DFT results

At the r2SCAN+D4 level, PBrCl4 (space group P-43m) shows a volume of the unit cell of 194.0 Å³, a number of formula units Z of 1 and a volume per atom of 32.33 Å³.
At the r2SCAN+rVV10 level, chalcopyrite ZnSiP$_2$ shows a cell volume V (16 atoms) of 300.0 Å³ and a volume per atom of 18.75 Å³.
At the SevenNet-0 (machine-learned potential) level, orthorhombic TaNbO$_4$ (space group Pmmm, no. 47) shows a cell volume V of 145.5 Å³ and a number of atoms in the cell of 12.
At the r2SCAN level, tetragonal Rb$_3$SiH$_7$ (space group P4/mbm, no. 127) shows a unit cell volume (22 atoms) of 349.1 Å³.
According to PBE, Co4N (space group Pm-3m) has a unit cell volume (5 atoms) of 51.54 Å³.
At the r2SCAN level, orthorhombic Hf$_4$Ta$_3$Mo$_4$Os (space group Amm2, no. 38) shows a unit cell volume of 442.8 Å³ and a number of atoms in the cell of 24.
At the MS1 level, monoclinic As$_2$Te$_2$Se (space group P2$_1$/m, no. 11) shows a unit cell volume (10 atoms) of 285.1 Å³.
According to HSE06, ZrPtPdIn (space group F-43m) has a volume of the unit cell (16 atoms) of 285.5 Å³.
According to rev-vdW-DF2, orthorhombic LiSnBr$_3$ (space group Cmc2$_1$, no. 36) has a unit cell volume (Z = 4) of 631.7 Å³.
According to PET-OMAD-S+D3(BJ) (machine-learned potential), In2Se5S (space group P1) has a unit cell volume of 199.9 Å³, a number of atoms in the cell of 8 and a volume per atom of 24.99 Å³.
At the PET-OMat-S (machine-learned potential) level, orthorhombic ZrS$_2$ (space group Pbca, no. 61) shows a volume of the unit cell (Z = 8) of 484.4 Å³.
According to EAM (force field), Ni (space group Fm-3m) has a conventional cell volume (4 atoms) of 43.60 Å³.
At the PBE level, cubic NaTi$_2$O$_4$ (space group Fd$\bar{3}$m, no. 227) shows a volume of the unit cell (Z = 8) of 661.2 Å³.
At the r2SCAN level, Cu2Mo2O5 (space group Pmma) shows a volume of the conventional unit cell of 910.8 Å³ and a number of atoms in the cell of 72.
According to r2SCAN, rhombohedral MgLu$_2$CoO$_6$ (space group R$\bar{3}$, no. 148) has a unit cell volume (hexagonal axes, 30 atoms) of 314.4 Å³.
According to r2SCAN+SOC, B20 PtAl (space group P213) has a volume of the conventional unit cell (Z = 4) of 115.8 Å³ and a volume per atom of 14.47 Å³.